Calculated properties

With HSE06 with spin–orbit coupling, we obtain for mobile holes (h⁺) in monoclinic MgMo2O7 (magnesium dimolybdate) (P21/c, No. 14) (remark: The holes are so heavy that they may hop rather than move in bands, which the calculation assumes) a max. power factor/τ (T = 300 K) of 5.1 ×10¹⁰ W/(m K² s), a max. power factor/τ (T = 600 K) of 5.8 ×10¹⁰ W/(m K² s) and a max. power factor/τ (T = 900 K) of 6.0 ×10¹⁰ W/(m K² s).
Calculations on tetragonal NaReO2F4 (P-421m, No. 113) with r2SCAN+rVV10 shifted to the HSE06 gap yield a refractive index perpendicular to the c axis at 589 nm of 1.76 and a refractive index at 589 nm for light polarized along c of 1.73.
Calculations on tetragonal Sr2CrWO6 (I4/mmm, No. 139) with r2SCAN+U yield an electric field gradient (EFG) Vzz at strontium nuclei of -1.73 ×10²¹ V/m², an electric field gradient asymmetry η at the strontium nucleus of 0.00, a magnitude of the Sr quadrupole coupling constant of 12.8 MHz, a position of the highest-frequency peak in the strontium NQR spectrum of 2.13 MHz, an electric field gradient (EFG) Vzz at chromium nuclei of 1.15 ×10²¹ V/m² and an electric field gradient asymmetry η at the chromium nucleus of 0.00.
Calculations on rhombohedral La4Ti3O12 (R-3, No. 148) with r2SCAN yield an average La Bader charge of 2.17 e, an average Ti Bader charge of 2.30 e and an average O Bader charge of -1.30 e.
With r2SCAN+rVV10, we obtain for monoclinic CrNb2Se2S4 (Pm, No. 6) a centroid of the occupied S 3p PDOS (EF = 0) of -3.14 eV.
With r2SCAN, we obtain for orthorhombic BaPt5Ga2 (Immm, No. 71) a CIELAB lightness L* of 81, a CIE a* of 0.00, a CIELAB yellow-blue coordinate b* of -1 and a C* (CIELAB color) of 1.
With r2SCAN, we obtain for double perovskite Ba2TmRuO6 (remark: 4f levels left out) an energy above the convex hull of 0.0 meV per atom, a theoretical density of 7.47 g/cm3 and a total magnetic moment without the 4f contribution of 0.00 μB per formula unit.
Calculations on monoclinic CuCoF6 (C2/m, No. 12) with r2SCAN+U+rVV10 yield a nearest-neighbour Co–F distance of 1.84 angstrom and a nearest-neighbour Cu–F distance of 1.89 angstrom.
Calculations on rhombohedral NiFeO3 (R3, No. 146) with r2SCAN+U shifted to the HSE06 gap yield a calculated E_onset − Eg of 0.12 eV, an E_onset (direct absorption, α = 10/μm) of 1.72 eV, a direct-transition absorption coefficient α(589 nm) of 41 per μm and a photovoltaic efficiency limit of a 0.5 μm film from direct optical transitions of 26.7 %.
Calculations on monoclinic Rb2K3PuO6 (C2/m, No. 12) with r2SCAN+U yield an E_form of -2.07 eV/atom.
With r2SCAN+rVV10, we obtain for rhombohedral CsNdTe2 (R-3m, No. 166) (at 300 kelvin) a third- to second-order force ratio F3/F2 in percent at classical thermal displacements of 23, a percent of heat-carrying phonon scattering due to four-phonon processes of 10 and a percent of lattice heat conduction due to interband phonon tunneling of 3.
With r2SCAN+rVV10, we obtain for trigonal Ag2Te (silver(I) telluride) (P-3m1, No. 164) a calculated bandgap in the monolayer limit of 0.71 eV and a calculated monolayer band gap with spin-orbit coupling of 0.56 eV.
With r2SCAN+U, we obtain for rhombohedral SrMoF6 (R-3, No. 148) a net magnetic moment μ of 0.25 Bohr magnetons per atom.
Calculations on Sc6Cu2Zn (Immm) with r2SCAN yield a smallest copper–copper separation d_min of 2.36 angstrom, a nearest-neighbour Sc–Cu distance of 2.61 angstrom and a nearest-neighbour Sc–Zn distance of 2.82 angstrom.
Calculations on tetragonal La2Mn3FeSi4 (P-4m2, No. 115) with r2SCAN with spin–orbit coupling yield a spin magnetisation of 0.18 T.
With HSE06 with spin–orbit coupling, we obtain for conduction-band electrons in trigonal CaTiTeO6 (P-31c, No. 163) a Seebeck coefficient α for a doping density of 1e+18/cm³ at 300 K of -566 μV/K, a Seebeck coefficient α for a doping density of 1e+19/cm³ at 300 K of -370 μV/K, a Seebeck coefficient α for a doping density of 1e+20/cm³ at 300 K of -186 μV/K and a Seebeck coefficient α for a doping density of 1e+21/cm³ at 300 K of -45 μV/K.